Computed values

Calculations on tetragonal La2Ni3AlSn4 [P-4m2, #115] with DFT (r2SCAN) yield a volume-normalized absorption cross section of a small nanosphere in water (400–700 nm) of 15 μm²/μm³ and a volume-normalized absorption cross section of a small nanosphere in water (700–1350 nm) of 6.8 μm²/μm³.
With DFT (r2SCAN), we obtain for tetragonal Sr3ScZn4 [P4/mmm, #123] a volume-normalized absorption cross section of a small nanosphere in water (400–700 nm) of 30 μm²/μm³ and a volume-normalized absorption cross section of a small nanosphere in water (700–1350 nm) of 7.2 μm²/μm³.
Calculations on BaCa3Cu [Pm-3m] with DFT (r2SCAN) yield a volume-normalized absorption cross section of a small nanosphere in water (400–700 nm) of 50 μm²/μm³ and a volume-normalized absorption cross section of a small nanosphere in water (700–1350 nm) of 8.3 μm²/μm³.
With DFT (r2SCAN), we obtain for orthorhombic Fe2MnAl [Immm, #71] a volume-normalized absorption cross section of a small nanosphere in water (400–700 nm) of 13 μm²/μm³ and a volume-normalized absorption cross section of a small nanosphere in water (700–1350 nm) of 4.2 μm²/μm³.
With DFT (r2SCAN), we obtain for tetragonal La2AuAl [P4/mmm, #123] a volume-normalized absorption cross section of a small nanosphere in water (400–700 nm) of 20 μm²/μm³ and a volume-normalized absorption cross section of a small nanosphere in water (700–1350 nm) of 4.2 μm²/μm³.
With DFT (r2SCAN), we obtain for trigonal Pd2AuSn2 [P-3m1, #164] a volume-normalized absorption cross section of a small nanosphere in water (400–700 nm) of 19 μm²/μm³ and a volume-normalized absorption cross section of a small nanosphere in water (700–1350 nm) of 3.4 μm²/μm³.
Calculations on tetragonal RbCdIn6 [P4/mmm, #123] with DFT (r2SCAN) yield a volume-normalized absorption cross section of a small nanosphere in water (400–700 nm) of 15 μm²/μm³ and a volume-normalized absorption cross section of a small nanosphere in water (700–1350 nm) of 3.4 μm²/μm³.
Calculations on tetragonal PaTc2Ga [P4/mmm, #123] with DFT (r2SCAN) yield a volume-normalized absorption cross section of a small nanosphere in water (400–700 nm) of 9.5 μm²/μm³ and a volume-normalized absorption cross section of a small nanosphere in water (700–1350 nm) of 5.4 μm²/μm³.